Simulation summary

Formula	Symmetry	Functional	Remark	Result
Li3H2	R-3m	vdW-DF3-opt2	-	magnetic moment 0.00 μB/formula unit
MoMn2Co3As3	Imm2	DFT (r2SCAN)	-	magnetic moment 8.00 μB per formula unit
FeCoNi3	R3m	DFT (PBEsol)	another spin order may be lower	magnetic moment 6.05 μB per formula unit
WNiIr2	Cmcm	DFT (PBEsol)	-	magnetic moment 0.00 μB per formula unit
Sc3Se4	C2/m	r²SCAN+rVV10	-	magnetic moment 0.00 μB/formula unit
double perovskite LiLa2TaO6	-	PBE0	-	magnetic moment 0.00 μB per formula unit
Rb2AgRhI6	Fm-3m	r²SCAN+rVV10	-	total magnetic moment per formula unit 0.00 μB
Cs2La(N3)Te2	P-3m1	DFT (r2SCAN)	-	net moment per formula unit 0.00 μB
Be2V3F13	R-3m	r²SCAN+U	the magnetic order is undecided	magnetic moment per formula unit 6.00 μB
BeGe2P2	P-4	r²SCAN+rVV10	-	total spin moment 0.00 μB per formula unit
Ta7Fe6	R-3m	DFT (r2SCAN)	other calculations of this phase find no net moment	magnetic moment per formula unit 11.15 μB
tetragonal trinickel phosphide	-	hybrid DFT (HSE06)	-	magnetic moment 0.8 μB per formula unit
Gd2CoGa4Ge2	I4/mmm	DFT (r2SCAN)	-	magnetic moment 0.00 μB per formula unit
Ho2CoC	Immm	DFT (r2SCAN)	4f moments left out	magnetic moment 0.00 μB/formula unit
Ga3OCl5	P-1	DFT (r2SCAN)	-	net magnetic moment 0.00 μB per formula unit
ytterbium ruthenate pyrochlore	-	DFT (r2SCAN)	-	net moment 0.00 μB/formula unit